MoNi14Cu (P4/mmm)
functional: r2SCAN
molybdenum electric field gradient (Vzz): -1.00 ×10²¹ V/m²
EFG asymmetry parameter η at the Mo site: 0.00
magnitude of CQ(Mo): 0.530 MHz
highest pure quadrupole resonance frequency of molybdenum: 0.159 MHz
copper electric field gradient (Vzz): 0.26 ×10²¹ V/m²
EFG asymmetry parameter η at the Cu site: 0.00